{"compound": "Cu5FeSc6", "space_group": "Immm", "method": "r2SCAN", "net magnetic moment [μB/atom]": 0.00}
{"compound": "Cu2YbCa2O4Br2", "space_group": "I4/mmm", "method": "r2SCAN+rVV10", "states at Fermi level with spin-orbit coupling [per eV per atom]": 0.59}
{"compound": "La4RhAg", "space_group": "F-43m", "method": "r2SCAN", "field gradient Vzz (Rh) [×10²¹ V/m²]": 9.82, "field gradient's asymmetry (Rh)": 0.00, "field gradient Vzz (Ag) [×10²¹ V/m²]": -2.69, "field gradient's asymmetry (Ag)": 0.00}
{"compound": "ZnCa2SSe2", "space_group": "Cmc2_1", "method": "MACE-MPA-0 (machine-learned potential)", "lowest optical phonon at the zone centre (negative if imaginary) [cm⁻¹]": 60.53}
{"compound": "τ-AlMn", "space_group": "P4/mmm", "system": "-1.6% biaxial strain in the (110) plane", "method": "HSE03", "remark": "doubtful", "lowest optical phonon at the zone centre (negative if imaginary) [cm⁻¹]": 251.3}
{"compound": "(10-10)-oriented SnPbSSe surface", "space_group": "R-3m", "system": "6.0 Å film", "method": "PBEsol", "surface energy [J/m2]": 0.40}
{"compound": "HfZrSn4", "space_group": "Amm2", "method": "r2SCAN", "shear modulus [GPa]": 49.1, "Young's modulus [GPa]": 125, "Poisson ratio": 0.27, "density [g/cm³]": 8.99, "hydrostatic bulk modulus [GPa]": 88.7, "universal anisotropy index": 0.38}
{"compound": "Sn5Al4Li9", "space_group": "P-3m1", "method": "r2SCAN", "reflectance (450 nm) [%]": 66, "reflectance (550 nm) [%]": 59, "reflectance (633 nm) [%]": 52, "reflectance (650 nm) [%]": 52}